Simulation summary

HfCoF6 in R-3m, #166 by r²SCAN+U → absolute local spin moment on Co including SOC 2.66 μ_B
Pd3Au in I4/mmm by r2SCAN meta-GGA → absolute local spin moment on Pd including SOC 0.15 μ_B, net spin magnetic moment including spin–orbit interaction 0.44 μB per formula unit